DFT results

| Crystal | Space group | Theory | Result |
|---|---|---|---|
| CaPt4Ga2 | No. 136 | DFT-r2SCAN | Pt–Ga nearest-neighbor distance 2.53 angstrom; Ca–Ga nearest-neighbor distance 3.01 angstrom |
| NaCuTeSe3 | No. 11 | r2SCAN+rVV10 | Cu–Se nearest-neighbor distance 2.45 angstrom; Te–Se nearest-neighbor distance 2.73 angstrom; Na–Se nearest-neighbor distance 3.04 angstrom |
| Na2MnGaS4 | I-4 | DFT-r2SCAN | Ga–S nearest-neighbor distance 2.28 angstrom; Mn–S nearest-neighbor distance 2.29 angstrom; Na–S nearest-neighbor distance 2.74 angstrom |
| ScCoRhSn | F-43m | DFT-r2SCAN | Co–Sn nearest-neighbor distance 2.74 angstrom; Sc–Co nearest-neighbor distance 2.74 angstrom; Sc–Rh nearest-neighbor distance 2.74 angstrom |